YNi₄Sn₆ (I4̄2m, no. 121)
functional: r²SCAN
abs. cross section per particle volume (small sphere in water, 400–700 nm): 13 μm²/μm³
abs. cross section per particle volume (small sphere in water, 700–1350 nm): 6.4 μm²/μm³

Sr₃RuFe₂O₉ (P3̄m1, no. 164)
functional: r²SCAN
D(E) averaged from about 0.4 eV below to about 0.4 eV above EF: 0.178 states/eV per atom
spin polarisation near the Fermi level: 2.11 %
maximum site-projected spin moment: 3.524 Bohr magnetons

La₂PtSe (R3̄m, no. 166)
functional: HISS
bulk modulus B0: 69 GPa

CaMn2PN (Cmcm), at 300 K
functional: r²SCAN
50% thermal conductivity accumulation frequency at 100 nm grain size: 106 1/cm
90% thermal conductivity accumulation frequency at 100 nm grain size: 217 1/cm

α-RuP4 (P21/c), electrons
functional: r2SCAN + spin-orbit coupling
remark: The undoped crystal's own electrons and holes change the coefficient by 10 μV/K or more up to 10¹⁹ per cm³ at 900 K, and the second set's often at heavier doping and lower temperature too. Those values hang on the gap, and on giving electrons and holes the same relaxation time. r2SCAN usually makes a gap too narrow. HSE06 gives these bands a gap of 1.49 eV
thermopower at 600 K for a doping level of 1e+18 cm⁻³: -736 μV K⁻¹
thermopower at 600 K for a doping level of 1e+19 cm⁻³: -540 μV K⁻¹
thermopower at 600 K for a doping level of 1e+20 cm⁻³: -343 μV K⁻¹
thermopower at 600 K for a doping level of 1e+21 cm⁻³: -158 μV K⁻¹

MgHfRhCu (F-43m)
functional: r²SCAN
ε″ (interband, 3 eV): 14
ε″ (interband, 5 eV): 11

Hf₂Ti₂VN₅ (R3̄m, no. 166), neutral vanadium vacancy defect (Va(V)), relative to the pure elements, supercell of 40 atoms
functional: r²SCAN
remark: doubtful
formation energy E_f: 1.59 eV

Mn₂Hg₂SeTe₃ (P3m1, no. 156)
functional: GGA-PBEsol
remark: not the ground state
formation enthalpy: -0.01 eV atom⁻¹

Mn₂Co₂Ni₂InAl (P4̄m2, no. 115)
functional: r²SCAN
mean atomic volume: 12.7 Å³/atom

(0 0 1)-oriented inverse trirutile Cr₂WO₆ surface, top layer CrO₂, then WO₂, from the bulk band edges
functional: r2SCAN+U
E_vac − E_CBM: 2.86 eV

Ti₂Mn₃Si (P6₃/mmc, no. 194)
functional: r²SCAN
remark: the magnetic order is undecided
magnetic moment per atom: 0.20 μ_B/atom

RbNdTe₂ (R3̄m, no. 166)
functional: r2SCAN+rVV10 shifted to the HSE06 gap
remark: 4f levels left out
calculated absorption edge offset above Eg: 0.78 eV
photon energy at which the direct absorption coefficient reaches 10 μm⁻¹: 2.81 eV
direct optical absorption coefficient α at λ = 589 nm: 0.00 per μm
ideal solar cell efficiency for a 0.5 μm thick absorber with direct absorption only: 5.9 %